Computed values

When Ga<sub>4</sub>PN<sub>3</sub> (space group #215) is calculated with PET-MAD-S 1.6 (machine-learned potential), the formation energy referenced to the F-43m phases of GaP and GaN is 210.2 meV/atom.